Simulation summary

Compound & Space group & System & Method & Remark & Result \\
\hline
VRhSn & F$\bar{4}$3m & in the unit cell of TaRhSn & r2SCAN meta-GGA & - & softest optical mode frequency at q = 0 (negative if unstable) 168.5 cm-1 \\
TaNi$_6$Sn & P4/mmm & (110)-plane biaxial strain: +2% & HSE06 hybrid DFT & - & softest optical mode frequency at q = 0 (negative if unstable) 105.6 cm-1 \\
MgAl$_2$Se$_4$ spinel & - & - & r2SCAN meta-GGA & - & softest optical mode frequency at q = 0 (negative if unstable) 91.93 cm-1 \\
NaAgF$_2$ & P6$_3$/mmc & - & PET-MAD-S 1.6 (machine-learned potential) & - & softest optical mode frequency at q = 0 (negative if unstable) 51.52 cm-1 \\
RhAl3 & P63/mmc & - & DFT (PBEsol) & - & softest optical mode frequency at q = 0 (negative if unstable) 87.14 cm-1 \\
ordered SnSe$_{0.75}$Te$_{0.25}$ & R$\bar{3}$m & (0001)-plane biaxial strain: +0.75% & r2SCAN meta-GGA & - & softest optical mode frequency at q = 0 (negative if unstable) -61.57 cm-1 \\
RbIrTe2 & P63/mmc & on the lattice of CsIrTe2 & DFT (PBEsol) & - & softest optical mode frequency at q = 0 (negative if unstable) 21.14 cm-1 \\
L10 NiFe & - & uniaxial [100] strain of -1.5% & DFT (PBEsol) & - & softest optical mode frequency at q = 0 (negative if unstable) 212.9 cm-1 \\
B$_5$N$_3$PAs & Imm2 & 6 GPa & r2SCAN meta-GGA & - & softest optical mode frequency at q = 0 (negative if unstable) 181.3 cm-1; average lattice thermal conductivity at room temperature 96.50 W/(m·K); orientation-averaged phonon thermal conductivity at room temperature for isotopically pure material 102.0 W/(m·K) \\
Ta$_2$C & P$\bar{3}$1m & - & HSE06 hybrid DFT & - & softest optical mode frequency at q = 0 (negative if unstable) 119.6 cm-1 \\
InN & - & uniaxial [11$\bar{2}$0] strain of -0.8% & AM05 & doubtful: the result may have an error that comes from the set-up or the analysis & softest optical mode frequency at q = 0 (negative if unstable) 82.09 cm-1 \\
YScN2 & Pmmn & +0.75% biaxial strain in the (001) plane & PET-OMat-S+D3(BJ) (machine-learned potential) & - & softest optical mode frequency at q = 0 (negative if unstable) 102.1 cm-1 \\
BeCdO$_2$ & I$\bar{4}$2d & - & r²SCAN+D3(BJ)-ATM & - & softest optical mode frequency at q = 0 (negative if unstable) 124.1 cm-1; average high-frequency dielectric constant 4.241; directionally averaged long-wavelength refractive index 2.059; birefringence (n$_e$ − n$_o$) -0.018 \\
HfTi2S4Se2 & P-3m1 & - & rVV10 & - & softest optical mode frequency at q = 0 (negative if unstable) 22.34 cm-1 \\
TaZrC & P3m1 & - & DFT (PBEsol) & - & softest optical mode frequency at q = 0 (negative if unstable) 137.2 cm-1 \\
ScYTl2Te3S & Pm & - & PET-MAD-S 1.6 (machine-learned potential) & - & softest optical mode frequency at q = 0 (negative if unstable) 28.86 cm-1 \\